First-principles data

Crystal & Space group & System & Method & Result \\
\hline
Ba$_2$CdUO$_6$ & C2/m, No. 12 & - & HSE & computed band gap 3.64 eV \\
takedaite (calcium orthoborate) & - & B vacancy defect (v$_\text{B}$) & r2SCAN with HSE06 band edges & transition level above valence band (-1/-2) 3.06 eV; transition level below conduction band (-1/-2) 3.69 eV; transition level above valence band (-2/-3) 3.14 eV; transition level below conduction band (-2/-3) 3.61 eV \\